Simulation summary

With DFT (r2SCAN), we obtain for Au7Pt3 in Amm2 a calculated bandgap energy of 0.00 eV. With DFT (r2SCAN), we obtain for MnPt4 in I4/m a magnitude of the Mn spin magnetic moment with spin-orbit coupling of 4.05 μ_B.